Calculated properties

[r²SCAN] tetragonal NbMnPd14 in P4/mmm, #123: orbital-resolved DOS at E_F for Nb 4d (eV⁻¹ per Nb atom) = 0.73, orbital-resolved DOS at E_F for Mn 3d (eV⁻¹ per Mn atom) = 0.18, orbital-resolved DOS at E_F for Pd 4d (eV⁻¹ per Pd atom) = 0.78
[r²SCAN] rhombohedral Sc8P3NS3 in R-3m, #166: orbital-resolved DOS at E_F for Sc 3d (eV⁻¹ per Sc atom) = 0.83, orbital-resolved DOS at E_F for P 3p (eV⁻¹ per P atom) = 0.086, orbital-resolved DOS at E_F for N 2p (eV⁻¹ per N atom) = 0.025, orbital-resolved DOS at E_F for S 3p (eV⁻¹ per S atom) = 0.067
[r²SCAN] Mg5Sn3 in Cmmm: orbital-resolved DOS at E_F for Sn 5s (eV⁻¹ per Sn atom) = 0.028, orbital-resolved DOS at E_F for Sn 5p (eV⁻¹ per Sn atom) = 0.55
[r²SCAN] orthorhombic Ca2Pt4Zn3 in Cmce, #64: orbital-resolved DOS at E_F for Ca 3d (eV⁻¹ per Ca atom) = 0.24, orbital-resolved DOS at E_F for Pt 5d (eV⁻¹ per Pt atom) = 0.19, orbital-resolved DOS at E_F for Zn 3d (eV⁻¹ per Zn atom) = 0.009
[r²SCAN] Sc3PdGa3Ge2 in P-62m: orbital-resolved DOS at E_F for Sc 3d (eV⁻¹ per Sc atom) = 0.67, orbital-resolved DOS at E_F for Pd 4d (eV⁻¹ per Pd atom) = 0.26, orbital-resolved DOS at E_F for Ga 4s (eV⁻¹ per Ga atom) = 0.065, orbital-resolved DOS at E_F for Ga 4p (eV⁻¹ per Ga atom) = 0.21, orbital-resolved DOS at E_F for Ge 4s (eV⁻¹ per Ge atom) = 0.040, orbital-resolved DOS at E_F for Ge 4p (eV⁻¹ per Ge atom) = 0.13
[r²SCAN] orthorhombic La4AuGeO in Cmcm, #63: orbital-resolved DOS at E_F for La 5d (eV⁻¹ per La atom) = 0.73, orbital-resolved DOS at E_F for La 4f (eV⁻¹ per La atom) = 0.092, orbital-resolved DOS at E_F for Au 5d (eV⁻¹ per Au atom) = 0.056, orbital-resolved DOS at E_F for Ge 4s (eV⁻¹ per Ge atom) = 0.009, orbital-resolved DOS at E_F for Ge 4p (eV⁻¹ per Ge atom) = 0.13, orbital-resolved DOS at E_F for O 2p (eV⁻¹ per O atom) = 0.020
[r²SCAN] Ca2Au2Ga3 in C2/m: orbital-resolved DOS at E_F for Ca 3d (eV⁻¹ per Ca atom) = 0.43, orbital-resolved DOS at E_F for Au 5d (eV⁻¹ per Au atom) = 0.088, orbital-resolved DOS at E_F for Ga 4s (eV⁻¹ per Ga atom) = 0.052, orbital-resolved DOS at E_F for Ga 4p (eV⁻¹ per Ga atom) = 0.45
[r²SCAN] monoclinic Cr3RhAs4 in P2/m, #10: orbital-resolved DOS at E_F for Cr 3d (eV⁻¹ per Cr atom) = 0.45, orbital-resolved DOS at E_F for Rh 4d (eV⁻¹ per Rh atom) = 0.53, orbital-resolved DOS at E_F for As 4s (eV⁻¹ per As atom) = 0.035, orbital-resolved DOS at E_F for As 4p (eV⁻¹ per As atom) = 0.25
[r2SCAN+rVV10] rhombohedral Sn4Sb3 in R-3m, #166: orbital-resolved DOS at E_F for Sn 5s (eV⁻¹ per Sn atom) = 0.086, orbital-resolved DOS at E_F for Sn 5p (eV⁻¹ per Sn atom) = 0.19, orbital-resolved DOS at E_F for Sb 5s (eV⁻¹ per Sb atom) = 0.022, orbital-resolved DOS at E_F for Sb 5p (eV⁻¹ per Sb atom) = 0.30
[r2SCAN+rVV10] Sr2AgSi in R3m: orbital-resolved DOS at E_F for Sr 4d (eV⁻¹ per Sr atom) = 0.35, orbital-resolved DOS at E_F for Ag 4d (eV⁻¹ per Ag atom) = 0.062, orbital-resolved DOS at E_F for Si 3p (eV⁻¹ per Si atom) = 0.47
[r²SCAN] rhombohedral Mg2Ni3Sb in R-3m, #166: orbital-resolved DOS at E_F for Ni 3d (eV⁻¹ per Ni atom) = 0.57, orbital-resolved DOS at E_F for Sb 5s (eV⁻¹ per Sb atom) = 0.072, orbital-resolved DOS at E_F for Sb 5p (eV⁻¹ per Sb atom) = 0.35
[r²SCAN] TiTa4W3 in Pmmm: orbital-resolved DOS at E_F for Ti 3d (eV⁻¹ per Ti atom) = 1.48, orbital-resolved DOS at E_F for Ta 5d (eV⁻¹ per Ta atom) = 0.63, orbital-resolved DOS at E_F for W 5d (eV⁻¹ per W atom) = 0.55